CsC₈Te (space group C2/m, #12)
functional: r2SCAN+rVV10
volume of the unit cell (Z = 4): 754.4 Å³

LuNi₂Pb (space group Fm3̄m, #225)
functional: r2SCAN
volume of the unit cell (16 atoms): 266.4 Å³

La₃NiSi₂ (space group Pnma, #62)
functional: r2SCAN
volume of the unit cell (24 atoms): 616.3 Å³
volume per atom: 25.68 Å³

Li₅ReO₅ (space group C2/m, #12)
functional: r2SCAN
volume of the unit cell: 205.5 Å³
number of formula units Z: 2

Y₂CdGa₃Ge (space group P3̄m1, #164)
functional: r2SCAN
volume of the unit cell: 302.7 Å³
number of atoms in the cell: 14
volume per atom: 21.62 Å³

TiVSi₄ (space group F222, #22)
functional: PET-MAD-S 1.6 (machine-learned potential)
volume of the unit cell (Z = 4): 314.6 Å³

Y₂TiSnO₆ (space group Ima2, #46)
functional: r2SCAN+rVV10
volume of the unit cell (Z = 4): 521.2 Å³

CaCuP (space group P63/mmc)
functional: PET-OMAD-S (machine-learned potential)
volume of the unit cell: 106.9 Å³
number of atoms in the cell: 6
volume per atom: 17.82 Å³

Cu₂CdGeSe₂Te₂ (space group C2, #5)
functional: GAM
volume of the unit cell: 455.8 Å³
number of atoms in the cell: 16

DyRhBi (space group F-43m)
functional: PBEsol
volume of the unit cell: 283.0 Å³
number of atoms in the cell: 12

V₄ZnC₂As (space group P6̄m2, #187)
functional: HSE12s
volume of the unit cell (Z = 1): 92.65 Å³

Ti₂Ni₃ (space group C2/m, #12)
functional: r2SCAN+rVV10
volume of the unit cell (10 atoms): 124.1 Å³

ScV₃O₄Cl₄ (space group Fmm2, #42)
functional: rVV10
volume of the unit cell: 815.4 Å³
number of formula units Z: 4

AgBi3Ta12O36 (space group P1)
functional: r2SCAN
volume of the unit cell (52 atoms): 675.5 Å³

SnPtS₂Se₂ (space group P2/m, #10)
functional: r2SCAN+D3(BJ)
volume of the unit cell (Z = 1): 135.3 Å³

Ga₄B₂N₃As₃ (space group Cm, #8)
functional: PBEsol
volume of the unit cell: 348.4 Å³
number of formula units Z: 2